{"formula": "hexagonal close-packed Ir", "xc": "GFN1-xTB (tight binding)", "unit cell volume [Å³]": 30.84, "number of atoms in the cell": 2}